Simulation summary

Au₈InSn₂(001) surface (space group C2/m), 12.9 Å film; hybrid DFT (HSE06) (remark: doubtful: it includes the strain energy of another functional's geometry); γ_surf 0.48 J m-2
In₃NSb₂ (space group I-4m2); DFT (PBEsol); V/N 26.9 A^3/atom
NaF(100) on Ca₂SnO₄(010), fit 2; r2SCAN+rVV10; work of separation 1.05 J m-2; minimum atom–atom distance between film and substrate 2.09 Å; interface dipole (ID) -1.76 eV
Co₄Ni₄N (space group I4/mmm), +3.6% uniaxial strain along [001]; rev-vdW-DF2; DOS within ~0.2 eV of EF 1.450 states/eV per atom; electron spin polarization in an energy window around EF -60.65 %; maximum site-projected spin moment 1.211 μB